Calculated properties

Compound & Space group & Case & Theory & Remark & Result & experiment \\
\hline
titanium pyroarsenate (TiAs2O7) & C2/c & V_O, Wyckoff site 8f, x = 0.24, y = 0.01, z = 0.92 & DD-RSH-CAM & further charges may be stable & transition level above valence band (+2/0) 3.52 eV; transition level below conduction band (+2/0) 2.92 eV & - \\
NbWB & Cmcm & (100) surface, 6.5 Å film & hybrid DFT (HSE06) & doubtful: it includes the strain energy of another functional's geometry & surface energy 4.3 J/m2 & - \\
AlZnPtRu & F-43m & - & DFT (LDA) & - & volume 13 Å³/atom & - \\
CrI2Cl & C2/m & - & hybrid DFT (HSE06) & - & sizes of the largest moments within atomic spheres (Cr) 2.93 μB & - \\
CaBaAsF & P4/nmm & - & hybrid DFT (HSE06) & - & volume 27 Å³/atom & - \\
Rb2Li2PuSe4 & C2/m & - & r²SCAN+rVV10 & - & sizes of spin moments (with spin-orbit coupling, Pu) 4.00 μB & - \\
Cr5Te6Se2 & C2/m & - & DFT (r2SCAN) & - & sizes of spin moments (with spin-orbit coupling, Te) 0.20 μB; sizes of spin moments (with spin-orbit coupling, Se) 0.18 μB; net spin moment (with spin-orbit coupling) 14.53 μB per formula unit & - \\
Al4Ir2CoLa & R-3m & - & DFT (r2SCAN) & - & log moment slope with log volume 9.00; hydrostatic bulk modulus 118 GPa & - \\
Ca11Bi2O11 & I4/mmm & - & rev-vdW-DF2 & - & volume 15 Å³/atom & - \\
Sc4Rh2CuAg & R-3m & - & DFT (r2SCAN) & - & field gradient Vzz (Ag) -1.16 ×10²¹ V/m²; field gradient's asymmetry (Ag) 0.00 & - \\
monoclinic lithium hexafluorozirconate & P2_1/c & - & DFT (r2SCAN) & - & elastic constant (C46) 1.0 GPa & - \\
strontium pyrotantalate (Sr2Ta2O7) & Cmcm & V_O, Wyckoff site 8f, x = 0, y = 0.21, z = 0.01 & r²SCAN with HSE06 band edges & further charges may be stable; The perfect crystal gains by a distortion that a defect or a carrier set off in another calculation, so it is probably unstable at 0 K, and these numbers are for the undistorted form & emission width at 300 K (hole capture at charge +1) 0.75 eV & - \\
Al6Ni3CoTi2 & I4mm & - & DFT (r2SCAN) & - & density 5.214 g/cm³; mean distance to the nearest neighbour 2.524 Å; lattice constant a 4.013 Å; lattice constant c 19.48 Å; mean distance from Ni to its 8 nearest neighbours 2.473 Å; mean distance from Co to its 8 nearest neighbours 2.466 Å & - \\
AlGa3Ca3 & Imm2 & - & DFT (r2SCAN) & - & density 3.43 g/cm³; energy above competing phases 26 meV/atom; cohesive energy 3.12 eV/atom; states at Fermi level 0.44 per eV per atom & - \\
strontium nitride hydride (Sr2NH) & R-3m & - & DFT (r2SCAN) & - & field gradient Vzz (Sr) 4.50 ×10²¹ V/m²; field gradient's asymmetry (Sr) 0.00; quadrupole coupling size (Sr) 33.2 MHz; highest NQR line (Sr) 5.53 MHz; field gradient Vzz (N) 1.31 ×10²¹ V/m²; field gradient's asymmetry (N) 0.00 & - \\
CuNiSc2 & P4/mmm & - & DFT (r2SCAN) & - & states at the Fermi level 0.71 per eV per atom & - \\
MgBa2S3 & P-3m1 & cell parameters taken from Sr2MgS3 & hybrid DFT (HSE06) & - & lowest optical phonon at the zone centre (negative if imaginary) 82.79 cm⁻¹ & - \\
RhVSb & F-43m & - & DFT (r2SCAN) & - & formation energy -0.4 eV/atom & - \\
Al2Ti6O & P-3m1 & - & DFT (r2SCAN) & - & lowest optical phonon at the zone centre (negative if imaginary) 98.34 cm⁻¹ & - \\
cotunnite hafnium oxide & Pnma & biaxially strained by +2.4% in the (001) plane & DFT (PBEsol) & - & theoretical band gap 3.4 eV & unstrained HfO2 (monoclinic, P21/c): band gap 5.7 eV \\
trilithium heptaphosphide (Li3P7) & P2_12_12_1 & V_P, Wyck. 4a, frac. coords. 0.03 0.94 0.57, most defect-favoring growth limit & r²SCAN with HSE06 band edges & further charges may be stable & formation energy with Fermi level at valence band top (charge +3) 1.10 eV; formation energy with Fermi level at valence band top (charge +2) 1.24 eV; formation energy with Fermi level at valence band top (charge +1) 0.79 eV; formation energy with Fermi level at valence band top (charge 0) 2.07 eV; formation energy with Fermi level at valence band top (charge -1) 3.32 eV; formation energy with Fermi level at valence band top (charge -2) 5.01 eV & - \\
orthorhombic LaScO3 & Pnma & La on Sc's site & r²SCAN with HSE06 band edges & - & transition level above valence band (+1/0) 0.69 eV; transition level below conduction band (+1/0) 5.16 eV & - \\
Al4GaBP6 & P1 & neutral V_P (site 4 of 6), 24-atom supercell, referenced to the pure elements & DFT (r2SCAN) & - & formation energy 3.8 eV & - \\
Sn2CdCaSe4 & P2/m & H_i, growth conditions most conducive to defect formation & r²SCAN+rVV10 with HSE06 band edges & - & formation energy with Fermi level in mid gap 1.70 eV & - \\